Computed values

When GaIn3N2Sb2 (No. 6) is calculated with rev-vdW-DF2, the unit cell volume is 171.8 Å³ and the number of formula units Z is 1.

We ran EAM (force field) on TiW2 (No. 69) and found that its unit-cell volume is 197.2 Å³, its number of atoms in the cell is 12 and its volume per atom is 16.44 Å³.

We ran r²SCAN+U on nickel metavanadate (No. 12) and found that its conventional cell volume is 232.7 Å³ and its number of atoms in the cell is 18.

When LuMg2SbO6 (No. 146) is calculated with r2SCAN, the unit cell volume (hexagonal axes) is 344.7 Å³ and the number of atoms in the cell is 30.

When EuRuIrGe2 (No. 22) is calculated with HSE06, the cell volume is 371.8 Å³, the number of atoms in the cell is 20 and the volume per atom is 18.59 Å³.

When TiRu3RhAl3 (No. 99) is calculated with r2SCAN, the conventional cell volume is 108.7 Å³ and the number of atoms in the cell is 8.

We ran SevenNet-l3i5 (machine-learned potential) on CrMo2Ir6Zn3 (No. 65) and found that its unit cell volume (Z = 2) is 347.3 Å³ and its volume per atom is 14.47 Å³.

When AgBS2 (No. 122) is calculated with RPBE, the cell volume (Z = 4) is 271.0 Å³ and the volume per atom is 16.94 Å³.

We ran PBEsol on Li3Hg2In3S8 (No. 81) and found that its cell volume V is 370.0 Å³ and its number of formula units Z is 1.

We ran r2SCAN on 211 MAX phase Ti2AlC and found that its unit cell volume is 110.8 Å³ and its number of formula units Z is 2.

When Ag3Sb (Pmm2) is calculated with LDA, the conventional cell volume is 74.32 Å³ and the number of formula units Z is 1.

When Sc2Se2Te (No. 71) is calculated with PET-OMAD-S (machine-learned potential), the unit-cell volume (Z = 2) is 257.4 Å³.

We ran r2SCAN on NaBC (No. 187) and found that its cell volume (Z = 6) is 170.3 Å³.

When NaSrNb2O6F (No. 119) is calculated with r2SCAN, the cell volume V (Z = 2) is 323.2 Å³.

We ran r2SCAN on NiAg2CuAl4 (No. 156) and found that its cell volume is 119.7 Å³ and its number of formula units Z is 1.

We ran AM05 on MoAg (P4/mmm) and found that its unit cell volume is 31.49 Å³ and its number of atoms in the cell is 2.